TaVO5 (P21/m) was studied in PET-OMat-S (machine-learned potential), where its volume of the unit cell (14 atoms) equals 186.6 Å³.
CaCoOS (#186) was studied in r2SCAN+U, where its conventional cell volume (8 atoms) equals 136.5 Å³.
Within SevenNet-0 (machine-learned potential), PbS2 (#205) is found to have a conventional cell volume (Z = 4) of 339.4 Å³ and a volume per atom of 28.29 Å³.
Within DFT-PBEsol, GaBAs2 (#122) is found to have a conventional cell volume of 281.7 Å³ and a number of atoms in the cell of 16.
Within DFT-PBE, NiAl (#59) is found to have a unit-cell volume (4 atoms) of 50.50 Å³.
Within r2SCAN+rVV10, Ba2YGaTe5 (Cmc21) is found to have a volume of the unit cell of 1274 Å³ and a number of formula units Z of 4.
SnGe3HfSiN8 (#6) was studied in MACE-MPA-0 (machine-learned potential), where its unit cell volume equals 191.7 Å³, its number of formula units Z equals 1 and its volume per atom equals 13.70 Å³.
Within rigid-ion Morse (force field), Ca2TiO4 (Pbam) is found to have a volume of the conventional unit cell (Z = 2) of 174.8 Å³.